First-principles data

When monoclinic Ag₃In(PO₄)₂ (space group C2/m, no. 12) is calculated with DFT (r2SCAN) (remark: has imaginary modes; without LO-TO splitting), the top zone-centre optical mode is 1086 1/cm.

When hexagonal ordered PbSe₀.₈Te₀.₂ (space group P6̄m2, no. 187) is calculated with PET-OMat-S (machine-learned potential) (remark: without LO-TO splitting), the top zone-centre optical mode is 129 1/cm.

When Na2BO2(OH) (space group Pnma) is calculated with DFT (r2SCAN) (remark: without LO-TO splitting), the top zone-centre optical mode is 2691 1/cm.

When triclinic Li₂Cu₆Ti₃GeO₁₂ (space group P1̄, no. 2) is calculated with r2SCAN+U (remark: without LO-TO splitting), the top zone-centre optical mode is 746 1/cm.

We ran SOGGA11 on TiCu2 (space group P6/mmm) (remark: without LO-TO splitting) and found that its top zone-centre optical mode is 224 1/cm.

When Nb4CrN5 (space group I4/m) is calculated with MACE-MPA-0 (machine-learned potential) (remark: without LO-TO splitting), the top zone-centre optical mode is 479 1/cm.

When stannite Ag₂CdGeSe₄ is calculated with DFT-PBEsol (remark: without LO-TO splitting), the top zone-centre optical mode is 261 1/cm.

We ran PET-OMat-S (machine-learned potential) on Cd3SSeTe (space group P3m1) (remark: without LO-TO splitting) and found that its top zone-centre optical mode is 196 1/cm.

We ran PET-MAD-S 1.6 (machine-learned potential) on B1 tantalum carbide (+3% uniaxial strain along [111]) (remark: without LO-TO splitting) and found that its top zone-centre optical mode is 511 1/cm.

When tetragonal VNi₂Al (space group P4/mmm, no. 123) (+2% biaxial strain in the (001) plane) is calculated with DFT-PBEsol (remark: without LO-TO splitting), the top zone-centre optical mode is 328 1/cm.

When hexagonal CaAuGe (space group P6̄m2, no. 187) (on the lattice of BaAuGe) is calculated with hybrid DFT (HSE06) (remark: without LO-TO splitting), the top zone-centre optical mode is 162 1/cm.

When hexagonal Sc₂O (space group P6₃mc, no. 186) is calculated with DFT-PBEsol (remark: without LO-TO splitting), the top zone-centre optical mode is 430 1/cm.

We ran DFT-PBEsol on rhombohedral ordered Hg₀.₅Zn₀.₅Te (space group R3m, no. 160) (remark: without LO-TO splitting) and found that its top zone-centre optical mode is 183 1/cm.

When cubic CsRbZnSe (space group F4̄3m, no. 216) is calculated with DFT (r2SCAN) (remark: without LO-TO splitting), the top zone-centre optical mode is 88 1/cm.

We ran DFT (r2SCAN) on MgCu2SnTe3Se (space group Cm) (remark: without LO-TO splitting) and found that its top zone-centre optical mode is 279 1/cm.

We ran r2SCAN+rVV10 on monoclinic In₃AsP₂ (space group Cc, no. 9) (remark: without LO-TO splitting) and found that its top zone-centre optical mode is 335 1/cm.